First-principles data

compound & symmetry & method & result \\
\hline
TbNi2Zn9 & I41/amd & r²SCAN & volume of the conventional unit cell 694.6 Å³; number of atoms in the cell 48 \\
Sn2AuIn & Fm-3m & PBE & volume of the conventional unit cell (16 atoms) 398.2 Å³; volume per atom 24.89 Å³ \\
La3Ga4Si6 & P-3m1 & r²SCAN & volume of the conventional unit cell (13 atoms) 282.5 Å³ \\
ordered Ba0.5Ca0.5AuP & C2/m & r²SCAN & volume of the conventional unit cell 277.6 Å³; number of atoms in the cell 12 \\
shandite-type Ni3Sn2S2 & R-3m & PBEsol & volume of the conventional unit cell (hexagonal axes) 331.7 Å³; number of formula units Z 3 \\
rhombohedral CrBr3 & - & PBE+U & volume of the conventional unit cell (hexagonal axes) 779.8 Å³; number of formula units Z 6; volume per atom 32.49 Å³ \\
Mg2La12InPb & P1 & r²SCAN & volume of the conventional unit cell 542.7 Å³; number of atoms in the cell 16 \\
Ga2AlN2Sb & P3m1 & PET-MAD-S 1.6 (machine-learned potential) & volume of the conventional unit cell 97.40 Å³; number of atoms in the cell 6; volume per atom 16.23 Å³ \\
WMoSe2S2 & P3m1 & GFN1-xTB (tight binding) & volume of the conventional unit cell 108.6 Å³; number of formula units Z 1; volume per atom 18.11 Å³ \\
RhGe & Pm-3m & PBE & volume of the conventional unit cell (2 atoms) 29.18 Å³ \\
Ba3PbSe4 & Pm-3m & r2SCAN+rVV10 & volume of the conventional unit cell (8 atoms) 274.7 Å³ \\
Ga3Al2P4As & R3m & PBE & volume of the conventional unit cell (hexagonal axes) 642.0 Å³; number of formula units Z 3; volume per atom 21.40 Å³ \\